r2SCAN predicts that InGaAl2Bi3As in Cm has a compression modulus of 47 GPa.
r2SCAN gives non-crystalline Ni-P-Zr (11 at.% P and 7 at.% Zr, balance Ni) (remark: a learned potential made the glass) a specific heat capacity in the harmonic approximation at 500 K of 0.418 J/(g K) and a specific heat capacity in the harmonic approximation at 600 K of 0.422 J/(g K).